Computed values

## orthorhombic Rh2Ni2Y3Si4 in Immm, orthorhombic
r2SCAN results
reflectance (450 nm): 40 %
reflectance (550 nm): 47 %
reflectance (633 nm): 50 %
reflectance (650 nm): 51 %

## orthorhombic CuIrCa in Imma, orthorhombic
r2SCAN results
reflectance (450 nm): 56 %
reflectance (550 nm): 55 %
reflectance (633 nm): 60 %
reflectance (650 nm): 60 %

## orthorhombic SnGaNi4 in Pmc21, orthorhombic
r2SCAN results
reflectance (450 nm): 43 %
reflectance (550 nm): 53 %
reflectance (633 nm): 59 %
reflectance (650 nm): 60 %

## tetragonal PdCu2SiS4 in I-42m, tetragonal
r2SCAN results
reflectance (450 nm): 14 %
reflectance (550 nm): 11 %
reflectance (633 nm): 8 %
reflectance (650 nm): 14 %

## tetragonal CoGdC in P42/mmc, tetragonal
r2SCAN results
reflectance (450 nm): 44 %
reflectance (550 nm): 47 %
reflectance (633 nm): 49 %
reflectance (650 nm): 49 %

## Mg5Pt2Ga5 in C2/m
r2SCAN results
reflectance (450 nm): 65 %
reflectance (550 nm): 67 %
reflectance (633 nm): 69 %
reflectance (650 nm): 69 %

## Ca2Pd2Ag3 in C2/m
r2SCAN results
reflectance (450 nm): 47 %
reflectance (550 nm): 50 %
reflectance (633 nm): 54 %
reflectance (650 nm): 56 %

## cubic IrNiZrMg in F-43m, cubic
r2SCAN results
reflectance (450 nm): 39 %
reflectance (550 nm): 41 %
reflectance (633 nm): 39 %
reflectance (650 nm): 41 %

## Pd2Al in Pnma
r2SCAN results
reflectance (450 nm): 51 %
reflectance (550 nm): 62 %
reflectance (633 nm): 64 %
reflectance (650 nm): 65 %

## Zr3InN in Cmcm
r2SCAN results
reflectance (450 nm): 45 %
reflectance (550 nm): 48 %
reflectance (633 nm): 52 %
reflectance (650 nm): 52 %

## monoclinic Mo2Nb4Ti3 in C2/m, monoclinic
r2SCAN results
reflectance (450 nm): 56 %
reflectance (550 nm): 60 %
reflectance (633 nm): 62 %
reflectance (650 nm): 62 %

## tetragonal Cr2MoV3 in P4/mmm, tetragonal
r2SCAN results
reflectance (450 nm): 58 %
reflectance (550 nm): 59 %
reflectance (633 nm): 58 %
reflectance (650 nm): 58 %

## orthorhombic CoFeP2 in Pmn21, orthorhombic
r2SCAN results
reflectance (450 nm): 41 %
reflectance (550 nm): 50 %
reflectance (633 nm): 51 %
reflectance (650 nm): 51 %

## Nb14WGa in P4/mmm
r2SCAN results
reflectance (450 nm): 54 %
reflectance (550 nm): 59 %
reflectance (633 nm): 66 %
reflectance (650 nm): 67 %

## orthorhombic Cu3Hf in Pmmn, orthorhombic
r2SCAN results
reflectance (450 nm): 48 %
reflectance (550 nm): 49 %
reflectance (633 nm): 53 %
reflectance (650 nm): 54 %

## orthorhombic Nb3SiC in Cmcm, orthorhombic
r2SCAN results
reflectance (450 nm): 50 %
reflectance (550 nm): 53 %
reflectance (633 nm): 55 %
reflectance (650 nm): 55 %

## tetragonal Ag2BaSb2 in P4/nmm, tetragonal
r2SCAN+rVV10 results
reflectance (450 nm): 46 %
reflectance (550 nm): 39 %
reflectance (633 nm): 35 %
reflectance (650 nm): 33 %

## ScCu2In in P63/mmc
r2SCAN results
reflectance (450 nm): 50 %
reflectance (550 nm): 51 %
reflectance (633 nm): 51 %
reflectance (650 nm): 52 %

## cubic Ag2Pd6La3 in Im-3m, cubic
r2SCAN results
reflectance (450 nm): 48 %
reflectance (550 nm): 51 %
reflectance (633 nm): 57 %
reflectance (650 nm): 57 %

## hexagonal Cu3Ni2Ca in P6/mmm, hexagonal
r2SCAN results
reflectance (450 nm): 58 %
reflectance (550 nm): 49 %
reflectance (633 nm): 57 %
reflectance (650 nm): 57 %

## tetragonal Pt4NiFe4 in I4/mmm, tetragonal
r2SCAN results
reflectance (450 nm): 61 %
reflectance (550 nm): 61 %
reflectance (633 nm): 60 %
reflectance (650 nm): 60 %

## tetragonal AgPt3Zr8 in P4/mmm, tetragonal
r2SCAN results
reflectance (450 nm): 58 %
reflectance (550 nm): 59 %
reflectance (633 nm): 62 %
reflectance (650 nm): 62 %

## Ag2PoSe3 in C2/c
r2SCAN+rVV10 results
reflectance (450 nm): 62 %
reflectance (550 nm): 63 %
reflectance (633 nm): 64 %
reflectance (650 nm): 64 %

## cubic Fe4NbTi in F-43m, cubic
r2SCAN results
reflectance (450 nm): 54 %
reflectance (550 nm): 59 %
reflectance (633 nm): 61 %
reflectance (650 nm): 62 %

## rhombohedral Pt2RhLa in R-3m, rhombohedral
r2SCAN results
reflectance (450 nm): 58 %
reflectance (550 nm): 60 %
reflectance (633 nm): 63 %
reflectance (650 nm): 63 %

## hexagonal Sn6Fe6Y in P6/mmm, hexagonal
r2SCAN results
reflectance (450 nm): 48 %
reflectance (550 nm): 52 %
reflectance (633 nm): 52 %
reflectance (650 nm): 53 %

## hexagonal In3AuPt2Sc3 in P-62m, hexagonal
r2SCAN results
reflectance (450 nm): 46 %
reflectance (550 nm): 58 %
reflectance (633 nm): 60 %
reflectance (650 nm): 59 %

## tetragonal La2Te in I4/mmm, tetragonal
r2SCAN+rVV10 results
reflectance (450 nm): 37 %
reflectance (550 nm): 56 %
reflectance (633 nm): 61 %
reflectance (650 nm): 62 %

## tetragonal ZnZr4 in I4/m, tetragonal
r2SCAN results
reflectance (450 nm): 58 %
reflectance (550 nm): 62 %
reflectance (633 nm): 60 %
reflectance (650 nm): 60 %

## LaYAl3 in Cmcm
r2SCAN results
reflectance (450 nm): 49 %
reflectance (550 nm): 46 %
reflectance (633 nm): 46 %
reflectance (650 nm): 47 %

## orthorhombic Al5Ag5Ca2 in Amm2, orthorhombic
r2SCAN results
reflectance (450 nm): 61 %
reflectance (550 nm): 60 %
reflectance (633 nm): 59 %
reflectance (650 nm): 59 %

## inverse perovskite InTi3C
r2SCAN results
reflectance (450 nm): 61 %
reflectance (550 nm): 50 %
reflectance (633 nm): 47 %
reflectance (650 nm): 47 %